- Ga1 In1 O5 Zn2 (space group P6$_3$/mmc, #194): r²SCAN In quadrupolar coupling magnitude 137 MHz, highest-frequency In NQR line 22.8 MHz, principal EFG component V$_{zz}$ at the Ga site -5.29 ×10²¹ V/m², EFG asymmetry parameter η at the Ga site 0.00, Ga quadrupolar coupling magnitude 21.9 MHz, highest-frequency Ga NQR line 10.9 MHz
- LiInTeSe (space group I212121): r²SCAN+rVV10 In quadrupolar coupling magnitude 37.3 MHz, highest-frequency In NQR line 6.18 MHz, principal EFG component V$_{zz}$ at the Te site -37.1 ×10²¹ V/m², EFG asymmetry parameter η at the Te site 0.63, principal EFG component V$_{zz}$ at the Se site -23.3 ×10²¹ V/m², EFG asymmetry parameter η at the Se site 0.65
- B3 Hf1 Ta1 (space group Cmcm, #63): r²SCAN Ta quadrupolar coupling magnitude 939 MHz, highest-frequency Ta NQR line 201 MHz
- B1 Ca2 Ga1 Pt6 (space group R-3m, #166): r²SCAN Ga quadrupolar coupling magnitude 49.5 MHz, highest-frequency Ga NQR line 24.8 MHz, principal EFG component V$_{zz}$ at the B site -0.32 ×10²¹ V/m², EFG asymmetry parameter η at the B site 0.00, B quadrupolar coupling magnitude 0.314 MHz, highest-frequency B NQR line 0.157 MHz
- Bi1 Br6 In1 Mg1 (space group P-31c, #163): r²SCAN+rVV10 Mg quadrupolar coupling magnitude 0.448 MHz, highest-frequency Mg NQR line 0.134 MHz, principal EFG component V$_{zz}$ at the In site -0.53 ×10²¹ V/m², EFG asymmetry parameter η at the In site 0.00, In quadrupolar coupling magnitude 9.83 MHz, highest-frequency In NQR line 1.64 MHz
- Ca2 Ga1 O6 Pt1 (space group P2$_1$/c, #14): r²SCAN Ga quadrupolar coupling magnitude 4.63 MHz, highest-frequency Ga NQR line 2.41 MHz
- Ge1 Hf1 Nb1 (space group I4/mmm, #139): r²SCAN Nb quadrupolar coupling magnitude 22.4 MHz, highest-frequency Nb NQR line 3.57 MHz, principal EFG component V$_{zz}$ at the Ge site -1.63 ×10²¹ V/m², EFG asymmetry parameter η at the Ge site 0.00, Ge quadrupolar coupling magnitude 7.75 MHz, highest-frequency Ge NQR line 1.29 MHz
- Bi1 Sc2 Se1 (space group R-3m, #166): r²SCAN Bi quadrupolar coupling magnitude 40.1 MHz, highest-frequency Bi NQR line 6.68 MHz, principal EFG component V$_{zz}$ at the Se site -3.26 ×10²¹ V/m², EFG asymmetry parameter η at the Se site 0.00